DFT results

formula & method & remark & electron barrier height [eV] & hole barrier height [eV] \\
\hline
film of WP2 on H-terminated diamond(100) & r2SCAN with HSE06 band edges & this method failed its lab check & 4.89 & 0.41 \\
ZrCr2 on F-terminated diamond(001) & r2SCAN with HSE06 band edges & this method failed its lab check & 0.32 & 4.97 \\